Simulation summary

Q: What does DFT (LDA) give for Ga₃AlAs₂Sb₂ (P3m1, no. 156)?
A: The Voigt–Reuss–Hill shear modulus is 36.14 GPa, the VRH Young's modulus is 91.09 GPa, the C11 is 115.6 GPa, the C12 is 44.04 GPa, the C13 is 28.35 GPa and the C33 is 137.1 GPa.

Q: What does SevenNet-l3i5 (machine-learned potential) give for Mo₄Ir₃Pt (Fmm2, no. 42)?
A: The Voigt–Reuss–Hill shear modulus is 84.85 GPa, the VRH Young's modulus is 232.8 GPa, the Poisson's ratio ν_H in the Hill approximation is 0.372, the longitudinal wave velocity of the polycrystalline aggregate is 5.124 km s⁻¹, the isotropic aggregate V_S is 2.315 km s⁻¹ and the θ_D^el is 314.1 K.

Task: estimate the PET-OMat-S (machine-learned potential) result for LaScAl₂ (P4/mmm, no. 123).
Answer: Voigt–Reuss–Hill shear modulus 31.15 GPa, VRH Young's modulus 79.88 GPa, C11 69.41 GPa, C12 57.08 GPa, C13 50.80 GPa and C33 99.06 GPa

Task: estimate the PET-OMAD-S (machine-learned potential) result for BaSrO₂ (P3̄m1, no. 164) ((2,2) superlattice).
Answer: Voigt–Reuss–Hill shear modulus 34.30 GPa, VRH Young's modulus 89.68 GPa, Poisson's ratio ν_H in the Hill approximation 0.307, longitudinal wave velocity of the polycrystalline aggregate 4.603 km s⁻¹, isotropic aggregate V_S 2.427 km s⁻¹ and θ_D^el 306.5 K

Task: estimate the MACE-MPA-0 (machine-learned potential) result for Sr₂Au₂Bi (Immm, no. 71) (remark: doubtful: it relaxed to a cell whose proportions differ from the given one's by over 8%).
Answer: Voigt–Reuss–Hill shear modulus 15.83 GPa, VRH Young's modulus 41.66 GPa, energy per atom referenced to the Cmmm structure 18.90 meV atom⁻¹, Poisson's ratio ν_H in the Hill approximation 0.316, longitudinal wave velocity of the polycrystalline aggregate 2.597 km s⁻¹ and isotropic aggregate V_S 1.347 km s⁻¹

Q: What does rVV10 give for CrTe₂I (C2/m, no. 12)?
A: The Voigt–Reuss–Hill shear modulus is 14.12 GPa, the VRH Young's modulus is 35.73 GPa, the largest local spin magnetic moment μ_spin is 3.080 μB and the Poisson's ratio ν_H in the Hill approximation is 0.266.

Task: estimate the SevenNet-l3i5 (machine-learned potential) result for NaLiSnTeO₆ (R3, no. 146).
Answer: Voigt–Reuss–Hill shear modulus 24.08 GPa, VRH Young's modulus 61.16 GPa, C11 187.8 GPa, C12 86.40 GPa, C13 12.61 GPa and C33 20.34 GPa

Task: estimate the PET-MAD-S 1.6 (machine-learned potential) result for MgCdGa₄O₈ (F4̄3m, no. 216).
Answer: Voigt–Reuss–Hill shear modulus 63.99 GPa, VRH Young's modulus 171.4 GPa, C11 222.2 GPa, C12 155.6 GPa, C44 98.87 GPa and Poisson's ratio ν_H in the Hill approximation 0.339

Q: What does SevenNet-l3i5 (machine-learned potential) give for Y4Si5Ge3 (C2)?
A: The Voigt–Reuss–Hill shear modulus is 9.78 GPa, the VRH Young's modulus is 28.17 GPa, the Poisson's ratio ν_H in the Hill approximation is 0.440, the longitudinal wave velocity of the polycrystalline aggregate is 4.345 km s⁻¹, the isotropic aggregate V_S is 1.428 km s⁻¹ and the θ_D^el is 176.5 K.

Q: What does MACE-MPA-0 (machine-learned potential) give for KNaBeGeCl6 (R3)?
A: The Voigt–Reuss–Hill shear modulus is 4.66 GPa, the VRH Young's modulus is 12.44 GPa, the C11 is 21.39 GPa, the C12 is 10.76 GPa, the C13 is 9.35 GPa and the C33 is 14.46 GPa.

Q: What does PET-OMat-S (machine-learned potential) give for ZrMnGe (P6̄2m, no. 189)?
A: The Voigt–Reuss–Hill shear modulus is 67.99 GPa, the VRH Young's modulus is 167.1 GPa, the C11 is 174.1 GPa, the C12 is 49.41 GPa, the C13 is 79.66 GPa and the C33 is 158.5 GPa.

Task: estimate the SevenNet-l3i5 (machine-learned potential) result for TaNb₅Al₇ (R3m, no. 160).
Answer: Voigt–Reuss–Hill shear modulus 58.69 GPa, VRH Young's modulus 156.6 GPa, maximum zone-centre vibrational frequency of the computational cell 581.7 1/cm, E_mix (ref. Ta₆Al₇ and Nb₆Al₇, both R3̄m) -6.361 meV atom⁻¹, Poisson's ratio ν_H in the Hill approximation 0.334 and longitudinal wave velocity of the polycrystalline aggregate 6.054 km s⁻¹

Q: What does GFN1-xTB (tight binding) give for Ga5As4Sb (I-4m2)?
A: The Voigt–Reuss–Hill shear modulus is 26.52 GPa, the VRH Young's modulus is 68.74 GPa, the C11 is 96.26 GPa, the C12 is 28.34 GPa, the C13 is 43.52 GPa and the C33 is 82.00 GPa.

Task: estimate the PET-OMat-S (machine-learned potential) result for InGaAl3Sb5 (Imm2).
Answer: Voigt–Reuss–Hill shear modulus 25.16 GPa, VRH Young's modulus 63.50 GPa, Poisson's ratio ν_H in the Hill approximation 0.262, Vickers hardness H_V from an empirical formula 3.799 GPa, longitudinal wave velocity of the polycrystalline aggregate 4.106 km s⁻¹ and isotropic aggregate V_S 2.331 km s⁻¹

Q: What does PET-MAD-S 1.6 (machine-learned potential) give for Mg₄ZnS₅ (R3m, no. 160)?
A: The Voigt–Reuss–Hill shear modulus is 22.77 GPa, the VRH Young's modulus is 60.74 GPa, the C11 is 98.97 GPa, the C12 is 44.85 GPa, the C13 is 38.14 GPa and the C33 is 108.1 GPa.

Q: What does MACE-MPA-0 (machine-learned potential) give for TiRuIrSn (Imm2, no. 44)?
A: The Voigt–Reuss–Hill shear modulus is 95.85 GPa, the VRH Young's modulus is 252.6 GPa, the C11 is 333.4 GPa, the C12 is 179.3 GPa, the C13 is 184.8 GPa and the C33 is 316.1 GPa.

Task: estimate the PET-OMat-S (machine-learned potential) result for ZrRuNiZn (Pmmm, no. 47).
Answer: Voigt–Reuss–Hill shear modulus 67.25 GPa, VRH Young's modulus 177.3 GPa, Poisson's ratio ν_H in the Hill approximation 0.318, longitudinal wave velocity of the polycrystalline aggregate 5.337 km s⁻¹, isotropic aggregate V_S 2.755 km s⁻¹ and θ_D^el 373.9 K

Q: What does PET-OMat-S (machine-learned potential) give for Ti₈Ru₃Ag (P4/mmm, no. 123)?
A: The Voigt–Reuss–Hill shear modulus is 67.87 GPa, the VRH Young's modulus is 175.2 GPa, the C11 is 261.8 GPa, the C12 is 77.70 GPa, the C13 is 96.80 GPa and the C33 is 195.3 GPa.

Q: What does PET-OMAD-S (machine-learned potential) give for Ba₂SiS₄ (Ama2, no. 40)?
A: The Voigt–Reuss–Hill shear modulus is 14.77 GPa, the VRH Young's modulus is 38.60 GPa, the Poisson's ratio ν_H in the Hill approximation is 0.307, the longitudinal wave velocity of the polycrystalline aggregate is 3.777 km s⁻¹, the isotropic aggregate V_S is 1.994 km s⁻¹ and the θ_D^el is 219.8 K.

Task: estimate the CHGNet 0.3.0 (machine-learned potential) result for KPrS₂ (R3̄m, no. 166).
Answer: Voigt–Reuss–Hill shear modulus 12.49 GPa, VRH Young's modulus 32.93 GPa, C11 51.40 GPa, C12 21.89 GPa, C13 22.01 GPa and C33 39.92 GPa

Q: What does MACE-MPA-0 (machine-learned potential) give for Co₂Sb₂TeS (P2₁, no. 4)?
A: The Voigt–Reuss–Hill shear modulus is 52.51 GPa, the VRH Young's modulus is 134.3 GPa, the maximum zone-centre vibrational frequency of the computational cell is 290.3 1/cm, the E_mix (ref. CoSbS and CoSbTe, both P21/c) is 65.95 meV atom⁻¹, the Poisson's ratio ν_H in the Hill approximation is 0.279 and the longitudinal wave velocity of the polycrystalline aggregate is 4.776 km s⁻¹.

Q: What does PET-OMat-S (machine-learned potential) give for Ta3Si2 (P4/mbm)?
A: The Voigt–Reuss–Hill shear modulus is 112.2 GPa, the VRH Young's modulus is 285.0 GPa, the C11 is 349.9 GPa, the C12 is 140.4 GPa, the C13 is 141.8 GPa and the C33 is 309.4 GPa.

Q: What does DFT-r2SCAN give for HgCdSeTe (I2₁2₁2₁, no. 24)?
A: The Voigt–Reuss–Hill shear modulus is 14.03 GPa, the VRH Young's modulus is 38.11 GPa, the Poisson's ratio ν_H in the Hill approximation is 0.358, the longitudinal wave velocity of the polycrystalline aggregate is 3.082 km s⁻¹, the isotropic aggregate V_S is 1.449 km s⁻¹ and the θ_D^el is 152.5 K.

Task: estimate the PET-MAD-S 1.6 (machine-learned potential) result for Hf₄RhAu (P4/mmm, no. 123).
Answer: Voigt–Reuss–Hill shear modulus 48.19 GPa, VRH Young's modulus 128.5 GPa, C11 179.2 GPa, C12 94.83 GPa, C13 114.0 GPa and C33 154.3 GPa

Task: estimate the PET-OMat-S (machine-learned potential) result for CoNi₂Sn₄ (R3̄m, no. 166).
Answer: Voigt–Reuss–Hill shear modulus 40.86 GPa, VRH Young's modulus 107.5 GPa, C11 138.6 GPa, C12 81.70 GPa, C13 71.28 GPa and C33 146.6 GPa

Task: estimate the BLYP+D3 result for K2MgGeS4 (I-42m).
Answer: Voigt–Reuss–Hill shear modulus 13.64 GPa, VRH Young's modulus 34.65 GPa, C11 45.33 GPa, C12 12.71 GPa and C13 8.34 GPa

Task: estimate the PET-OMat-S (machine-learned potential) result for Zr₂RuGa₃ (P6₃/mmc, no. 194).
Answer: Voigt–Reuss–Hill shear modulus 74.94 GPa, VRH Young's modulus 189.6 GPa, C11 209.2 GPa, C12 88.60 GPa, C13 91.90 GPa and C33 251.4 GPa

Q: What does PET-OMat-S (machine-learned potential) give for MoGeSi (P4/mmm)?
A: The Voigt–Reuss–Hill shear modulus is 141.7 GPa, the VRH Young's modulus is 335.5 GPa, the C11 is 326.5 GPa, the C12 is 112.3 GPa, the C13 is 81.11 GPa and the C33 is 389.2 GPa.

Task: estimate the SevenNet-l3i5 (machine-learned potential) result for Sr₂ScNbO₆ (Fm3̄m, no. 225).
Answer: Voigt–Reuss–Hill shear modulus 83.96 GPa, VRH Young's modulus 212.5 GPa, C11 290.9 GPa, C12 81.35 GPa, C44 72.38 GPa and Poisson's ratio ν_H in the Hill approximation 0.266

Q: What does PET-MAD-S 1.6 (machine-learned potential) give for Hf₂Ga₃ (P1̄, no. 2)?
A: The Voigt–Reuss–Hill shear modulus is 50.29 GPa, the VRH Young's modulus is 130.4 GPa, the Poisson's ratio ν_H in the Hill approximation is 0.296, the longitudinal wave velocity of the polycrystalline aggregate is 4.064 km s⁻¹, the isotropic aggregate V_S is 2.188 km s⁻¹ and the θ_D^el is 278.0 K.

Q: What does MACE-MPA-0 (machine-learned potential) give for Zr₃CuZn₂ (P4mm, no. 99)?
A: The Voigt–Reuss–Hill shear modulus is 35.95 GPa, the VRH Young's modulus is 94.96 GPa, the C11 is 123.0 GPa, the C12 is 60.50 GPa, the C13 is 78.08 GPa and the C33 is 116.5 GPa.

Task: estimate the DFT-PBEsol result for BaPAs (P2₁/m, no. 11).
Answer: Voigt–Reuss–Hill shear modulus 21.48 GPa, VRH Young's modulus 55.15 GPa, Poisson's ratio ν_H in the Hill approximation 0.284, longitudinal wave velocity of the polycrystalline aggregate 3.712 km s⁻¹, isotropic aggregate V_S 2.039 km s⁻¹ and θ_D^el 228.3 K